Compound  Space group  Method  Density [g/cm³]  Energy above competing phases [meV/atom]  Cohesive energy [eV/atom]
Lu2ZrO5  Cmcm  DFT-r2SCAN  7.24  37  7.36